Computed values

Crystal & Space group & System & Functional & Result \\
\hline
SrVRuAs2 & I-4m2 & - & r2SCAN & Sr 4d contribution to N(E$_{F}$) in states per eV per Sr atom 0.090; V 3d contribution to N(E$_{F}$) in states per eV per V atom 0.72; Ru 4d contribution to N(E$_{F}$) in states per eV per Ru atom 0.61; As 4s contribution to N(E$_{F}$) in states per eV per As atom 0.013; As 4p contribution to N(E$_{F}$) in states per eV per As atom 0.12 \\
stannite-type copper cadmium tin sulfide & - & (102) surface, outermost layer 2 S, subsurface Cu$_{2}$CdSn, from the bulk band edges & r2SCAN & surface EA 5.11 eV \\
FeNi$_{5}$ & P4/mmm, No. 123 & - & EAM (force field) & Hill shear modulus 75.68 GPa; E$_{VRH}$ 197.2 GPa; elastic tensor component C$_{11}$ 298.7 GPa; elastic tensor component C$_{12}$ 60.43 GPa; elastic tensor component C$_{13}$ 141.6 GPa; elastic tensor component C$_{33}$ 213.3 GPa \\
Mg$_{4}$TaNb$_{3}$N$_{8}$ & R$\bar{3}$m, No. 166 & - & r2SCAN & Ta 5d contribution to N(E$_{F}$) in states per eV per Ta atom 0.59; Nb 4d contribution to N(E$_{F}$) in states per eV per Nb atom 0.88; N 2p contribution to N(E$_{F}$) in states per eV per N atom 0.17 \\